- Ca4Pd3Cu in Pmm2: r2SCAN volume 23 Å³/atom
- Ru2O2BrCl3 in No. 5: r2SCAN+rVV10 volume 19 Å³/atom